{"compound": "IrMn2V", "space_group": "Fm-3m", "method": "r2SCAN meta-GGA", "magnetisation [T]": 0.89, "spin polarisation at Fermi level [%]": 43}
{"compound": "Am2LaN3", "space_group": "C2/m", "method": "r2SCAN meta-GGA", "magnetisation [T]": 1.41, "spin polarisation at Fermi level [%]": 98}
{"compound": "Ti4CuZn5", "space_group": "P4/mmm", "method": "r2SCAN meta-GGA", "magnetisation [T]": 0.007, "spin polarisation at Fermi level [%]": 3}
{"compound": "Rh2Y5", "space_group": "C2/c", "method": "r2SCAN meta-GGA", "magnetisation [T]": 0.018, "spin polarisation at Fermi level [%]": 4}
{"compound": "BePt4Co", "space_group": "P4/mmm", "method": "r2SCAN meta-GGA", "magnetisation [T]": 0.41, "spin polarisation at Fermi level [%]": -41}
{"compound": "U2Co2In", "space_group": "P4/mbm", "method": "r2SCAN meta-GGA", "magnetisation [T]": 0.39, "spin polarisation at Fermi level [%]": 39}
{"compound": "Fe11Ti4O20", "space_group": "C2/c", "method": "r2SCAN+U", "magnetisation [T]": 0.12, "lead of parallel spins over the best other order [meV per magnetic atom]": -63}
{"compound": "C20H22MnN12O4", "space_group": "P-1", "method": "r2SCAN+rVV10", "magnetisation [T]": 0.11}
{"compound": "RhNiLa2O6", "space_group": "C2/m", "method": "r2SCAN+U", "magnetisation [T]": 0.29, "spin polarisation at Fermi level [%]": -95}
{"compound": "ZrU2Tl2Se6", "space_group": "C2/m", "method": "r2SCAN+rVV10", "magnetisation [T]": 0.21, "spin polarisation at Fermi level [%]": 100}
{"compound": "Cu3Mn2F12·12H2O", "space_group": "P-1", "method": "r2SCAN+U", "magnetisation [T]": 0.13}
{"compound": "RhPtCu3", "space_group": "C2/m", "method": "r2SCAN meta-GGA", "magnetisation [T]": 0.044, "spin polarisation at Fermi level [%]": -12}
{"compound": "USrLiBr6", "space_group": "P-31c", "method": "r2SCAN+U", "magnetisation [T]": 0.12}
{"compound": "Eu2SiO4", "space_group": "P21/c", "method": "r2SCAN meta-GGA", "magnetisation [T]": 1.68, "lead of parallel spins over the best other order [meV per magnetic atom]": 6, "experiment": "Eu2SiO4 (orthorhombic, Pnma): saturation moment per atom = 1.71 μB (powder, 0 K)"}
{"compound": "CrPaS4", "space_group": "C2/c", "method": "r2SCAN meta-GGA", "magnetisation [T]": 0.25}
{"compound": "IrNiF6", "space_group": "R-3", "method": "r2SCAN+U", "magnetisation [T]": 0.36}
{"compound": "Ba4Y2Cu5PdO14", "space_group": "Fmmm", "method": "r2SCAN meta-GGA", "magnetisation [T]": 0.026, "spin polarisation at Fermi level [%]": -49}
{"compound": "Pd2Co", "space_group": "Immm", "method": "r2SCAN meta-GGA", "magnetisation [T]": 0.77, "spin polarisation at Fermi level [%]": -59}
{"compound": "SrPuP2O8", "space_group": "C2/m", "method": "r2SCAN+U", "magnetisation [T]": 0.27}
{"compound": "SnTi3", "space_group": "Pm-3m", "method": "r2SCAN meta-GGA", "magnetisation [T]": 0.63, "spin polarisation at Fermi level [%]": -54}
{"compound": "TlIn2NpI6", "space_group": "R3", "method": "r2SCAN+rVV10", "magnetisation [T]": 0.10}
{"compound": "MnNiTeO6", "space_group": "P42nm", "method": "r2SCAN+U", "magnetisation [T]": 0.63}
{"compound": "K2CoSi4O10", "space_group": "P-1", "method": "r2SCAN+U", "magnetisation [T]": 0.14}
{"compound": "NiMg2Ca8", "space_group": "C2/m", "method": "r2SCAN meta-GGA", "magnetisation [T]": 0.00, "spin polarisation at Fermi level [%]": -6}
{"compound": "MnNiNaSe3", "space_group": "P21/m", "method": "r2SCAN meta-GGA", "magnetisation [T]": 0.21, "spin polarisation at Fermi level [%]": 64}
{"compound": "FeK2Cl2F2", "space_group": "C2/m", "method": "r2SCAN+U", "magnetisation [T]": 0.32}
{"compound": "AcCoOsO6", "space_group": "P312", "method": "r2SCAN+U", "magnetisation [T]": 0.19, "spin polarisation at Fermi level [%]": 100}
{"compound": "Co5FeHf6", "space_group": "Immm", "method": "r2SCAN meta-GGA", "magnetisation [T]": 0.31, "spin polarisation at Fermi level [%]": 65}
{"compound": "Tl3CeMn2Se6", "space_group": "C2/m", "method": "r2SCAN+rVV10", "magnetisation [T]": 0.34, "spin polarisation at Fermi level [%]": 95}
{"compound": "Rh2Y5O12", "space_group": "C2/m", "method": "r2SCAN meta-GGA", "magnetisation [T]": 0.14, "spin polarisation at Fermi level [%]": -100}
{"compound": "AlMnCa2Se5", "space_group": "Cmc21", "method": "r2SCAN meta-GGA", "magnetisation [T]": 0.22, "spin polarisation at Fermi level [%]": 100}
{"compound": "Ni10YBa", "space_group": "Pmmm", "method": "r2SCAN meta-GGA", "magnetisation [T]": 0.30, "spin polarisation at Fermi level [%]": -64}